Computed values

Task: estimate the r2SCAN result for Rb2B2P2O9 in P-1.
Answer: average electron effective mass 0.52 m0

Task: estimate the r2SCAN+rVV10 result for trigonal TlPmGeBr₆ in P312.
Answer: average electron effective mass 1.30 m0

Task: estimate the PBEsol+D3(BJ) result for triclinic H₂InI₂Br₃ in P1.
Answer: average electron effective mass 0.61 m0

Q: What does HSE06+D3 give for orthorhombic sulfurous anhydride in Aea2 (under uniaxial strain of +1% in the [010] direction)?
A: The average electron effective mass is 2.77 m0.

Q: What does r2SCAN-L give for tetragonal SrMgO₂ in P4/nmm?
A: The average electron effective mass is 0.57 m0.

Task: estimate the r2SCAN result for monoclinic Rb₃Cr₃Te₅S in Cm (remark: doubtful).
Answer: average electron effective mass 0.39 m0

Task: estimate the r2SCAN+rVV10 result for triclinic C₂₂H₂₄O₁₆Sm₂ in P1̄.
Answer: average electron effective mass 11.00 m0

Q: What does r2SCAN+rVV10 give for orthorhombic ordered K₀.₂₅Na₀.₅Li₀.₂₅Br in Cmcm?
A: The average electron effective mass is 0.36 m0.

Task: estimate the r2SCAN+rVV10 result for orthorhombic Cs₂RbPbBr₅ in Immm.
Answer: average electron effective mass 0.29 m0

Task: estimate the r2SCAN+rVV10 result for Rb2PaUSe6 in Fm-3m.
Answer: average electron effective mass 2.50 m0

Q: What does r2SCAN+U give for monoclinic La₂MgMnO₆ in C2/m?
A: The average electron effective mass is 2.10 m0.

Q: What does r2SCAN+rVV10 give for orthorhombic NaLiPd₃O₄ in Imm2 (remark: doubtful)?
A: The average electron effective mass is 1.37 m0.